First-principles data

| Compound | Space group | Method | Remark | Result |
|---|---|---|---|---|
| BiCl3 | P-3 | PBE+D3(BJ) | - | unit-cell volume 806.2 Å³; number of formula units Z 6 |
| CsRb2I3Br6 | C2/m, no. 12 | DFT-PBEsol | - | unit-cell volume 894.1 Å³; number of atoms in the cell 24 |
| ordered Mg0.5Hg0.5S0.25Te0.75 | P3m1, no. 156 | DFT-r2SCAN | - | unit-cell volume 256.5 Å³; number of atoms in the cell 8 |
| ZrSeTe | P-6m2, no. 187 | DFT (LDA) | - | unit-cell volume (6 atoms) 158.1 Å³ |
| Ir4Cu2Ga9 | P31m, no. 157 | DFT-r2SCAN | - | unit-cell volume 234.5 Å³; number of formula units Z 1 |
| Ba2SrAl2As2P2 | C2/c, no. 15 | DFT-r2SCAN | - | unit-cell volume 997.9 Å³; number of formula units Z 4 |
| Rb2YGaSi4O12 | C2/c, no. 15 | DFT-r2SCAN | - | unit-cell volume 2437 Å³; number of atoms in the cell 160 |
| Pt3SSe5 | P31m, no. 157 | HSE06+D3(BJ) | doubtful: it relaxed to a cell whose proportions differ from the given one's by over 8% | unit-cell volume (9 atoms) 168.4 Å³ |
| Pd8Al2Ge | Immm, no. 71 | DFT-r2SCAN | - | unit-cell volume 327.6 Å³; number of atoms in the cell 22 |
| YScCu2Te4 | P2/m, no. 10 | DFT-r2SCAN | - | unit-cell volume 218.7 Å³; number of atoms in the cell 8 |
| MgGa2SiP4 | I-4, no. 82 | DFT-r2SCAN | - | unit-cell volume 329.3 Å³; number of atoms in the cell 16; volume per atom 20.58 Å³ |
| ordered CuGa0.5Al0.5O2 | I-4, no. 82 | SevenNet-0 (machine-learned potential) | - | unit-cell volume (16 atoms) 187.7 Å³ |
| LiZnCoF6 | P42nm, no. 102 | PBE+U | - | unit-cell volume (Z = 2) 203.8 Å³ |
| ordered FeIn0.25Al0.75 | Pmmm, no. 47 | PET-OMat-S (machine-learned potential) | - | unit-cell volume 102.7 Å³; number of atoms in the cell 8; volume per atom 12.84 Å³ |
| InAl3P2As2 | Fmm2 | PET-OMat-S (machine-learned potential) | - | unit-cell volume 1498 Å³; number of formula units Z 8 |
| PbPtF8 | P-1 | r²SCAN+rVV10 | - | unit-cell volume 129.3 Å³; number of formula units Z 1 |
| orthorhombic perovskite CaVO3 | - | OFR2 | - | unit-cell volume 210.0 Å³; number of formula units Z 4 |
| Hf3ZrS8 | R-3m, no. 166 | SevenNet-l3i5+D3(BJ) (machine-learned potential) | - | unit-cell volume (hexagonal axes) 797.6 Å³; number of formula units Z 3 |
| CsCuF2 | R-3m, no. 166 | revPBE | - | unit-cell volume (hexagonal axes, 12 atoms) 224.1 Å³; volume per atom 18.68 Å³ |
| Ta4RhSi | I422, no. 97 | DFT-HSE06 | - | unit-cell volume 198.4 Å³; number of atoms in the cell 12 |
| CsRhPt3P2 | P4/nmm, no. 129 | DFT-r2SCAN | - | unit-cell volume (14 atoms) 286.6 Å³ |
| Mg4IrCuSn2 | P-6m2 | PET-OMAD-S (machine-learned potential) | - | unit-cell volume (Z = 1) 152.3 Å³ |
| MgCdZn5O7 | R3m, no. 160 | MACE-MPA-0 (machine-learned potential) | - | unit-cell volume (hexagonal axes) 545.2 Å³; number of atoms in the cell 42; volume per atom 12.98 Å³ |
| RbAgClF2 | I4/mcm, no. 140 | r²SCAN+rVV10 | - | unit-cell volume (Z = 4) 393.6 Å³ |